Task: estimate the PET-OMAD-S (machine-learned potential) result for RuIr (space group No. 123).
Answer: cell volume V (2 atoms) 27.38 Å³

Q: What does MACE-MPA-0 (machine-learned potential) give for NaCl-type BaS?
A: The unit-cell volume is 270.0 Å³ and the number of formula units Z is 4.

Q: What does SCAN+rVV10 give for AuAg (space group No. 11)?
A: The cell volume is 67.44 Å³ and the number of formula units Z is 2.

Task: estimate the DFT (r2SCAN) result for VH (space group No. 66).
Answer: cell volume (8 atoms) 62.79 Å³

Q: What does DFT (r2SCAN) give for La₂Au₃Zn₂ (space group No. 63)?
A: The unit cell volume (28 atoms) is 632.2 Å³.

Q: What does r²SCAN+rVV10 give for ZnAl2SnO6 (space group R3)?
A: The cell volume V (hexagonal axes) is 294.0 Å³ and the number of atoms in the cell is 30.

Task: estimate the r²SCANh result for InGa₃O₆ (space group No. 8).
Answer: cell volume V (20 atoms) 231.4 Å³

Task: estimate the DFT (r2SCAN) result for CsCl-type ScAg.
Answer: cell volume V 39.84 Å³, number of formula units Z 1 and volume per atom 19.92 Å³

Task: estimate the r²SCAN+U result for HoFeO3 (space group Pnma).
Answer: unit cell volume 223.0 Å³ and number of atoms in the cell 20

Q: What does DFT-LDA give for Mg₃ZnTe₄ (space group No. 215)?
A: The cell volume (8 atoms) is 248.9 Å³.

Q: What does r²SCAN+rVV10 give for TlAgHgTe2 (space group C2/m)?
A: The conventional cell volume is 614.2 Å³ and the number of atoms in the cell is 20.

Task: estimate the DFT (PBEsol) result for HfTiAl₂ (space group No. 123).
Answer: volume of the conventional unit cell (4 atoms) 68.21 Å³ and volume per atom 17.05 Å³

Task: estimate the DFT (PBEsol) result for CsRbO (space group No. 216).
Answer: cell volume (Z = 4) 327.7 Å³

Task: estimate the r²SCAN+U result for KYTi₂O₆ (space group No. 26).
Answer: cell volume (Z = 2) 231.6 Å³

Q: What does r²SCAN+SOC give for TaV₂Ge₆ (space group No. 21)?
A: The unit cell volume (Z = 2) is 270.1 Å³.

Q: What does PET-OMat-S+D3(BJ) (machine-learned potential) give for CuIn₂AsSe₂ (space group No. 119)?
A: The unit cell volume (Z = 2) is 308.2 Å³ and the volume per atom is 25.69 Å³.